First-principles data

[r2SCAN+rVV10] Cd4Se3S (No. 31): rms displacement at 298 K (S, a) = 0.125 Å, rms displacement at 298 K (S, b) = 0.129 Å, rms displacement at 298 K (S, c) = 0.132 Å
[r2SCAN] Zn2HgMgSe4 (No. 115) (remark: without LO-TO splitting): highest zone-center phonon frequency = 319 cm⁻¹